compound & symmetry & system & method & remark & result \\
\hline
Sc₄Al₃InO₁₂ & P1̄ & - & r2SCAN & - & V/N 10 Å^3/atom \\
HfPtSe₃Te & Cm & atomically thin sheet, 1 ML & rVV10 & doubtful & WF 4.8 eV \\
InCr₂F₆ & C2 & - & r2SCAN+U & - & elastic stiffness constant C44 11.3 GPa; elastic stiffness constant C55 10.1 GPa; elastic stiffness constant C66 12.3 GPa; elastic stiffness constant C15 2.9 GPa; elastic stiffness constant C25 -4.0 GPa; elastic stiffness constant C35 -1.4 GPa \\
Mg₆Pt₂Ag & P3̄m1 & - & r2SCAN & - & volume-normalized absorption cross section of a small nanosphere in water (400–700 nm) 22 μm²/μm³; volume-normalized absorption cross section of a small nanosphere in water (700–1350 nm) 4.0 μm²/μm³ \\
Nb2V3W & R-3m & - & r2SCAN & - & optical dielectric constant (real part, 633 nm) 4.9; imaginary permittivity ε″ at 633 nm 38 \\
Ba5Mo2O10 & Cc & - & r2SCAN+U & - & spontaneous polarization 14.4 μC/cm²; upper bound on the polarization switching barrier 19.9 meV per atom \\
Ba₃Ge₂B₆O₁₆ & P1̄ & - & r2SCAN & - & elastic stiffness constant C24 0.1 GPa; elastic stiffness constant C25 1.6 GPa; elastic stiffness constant C26 10.2 GPa; elastic stiffness constant C34 9.0 GPa; elastic stiffness constant C35 -2.3 GPa; elastic stiffness constant C36 -7.5 GPa \\
SrCaFe₂As₂F₂ & P4mm & - & r2SCAN & - & phonon cutoff frequency 405 cm-1; highest zone-centre LO frequency 401 cm-1; mean vibrational frequency 192 cm-1; ΘD from the first moment of the phonon DOS 368 K; width of the largest phonon bandgap 0 cm-1; vibrational zero-point energy 35.7 meV per atom \\
F-43m AlSb(110) on I-42d CdSnP2(101) & - & - & r2SCAN+rVV10 with HSE06 band edges & - & valence band lineup (AlSb measured from CdSnP₂) 0.89 eV; conduction band lineup (AlSb measured from CdSnP₂) 1.24 eV \\
Sc4PdAg & Cmmm & - & PBEsol & - & lowest zone-center optical phonon frequency (negative if imaginary) 18.96 cm-1 \\
WNi₁₄Cu & P4/mmm & - & r2SCAN & - & magnetic moment at the W site -0.07 μ_B; magnetic moment at the Cu site 0.03 μ_B \\
InGa₁₄Al & Amm2 & - & r2SCAN & - & bulk resistivity times mean free path along the axis where the product is largest 7.80 ×10⁻¹⁶ Ω m² \\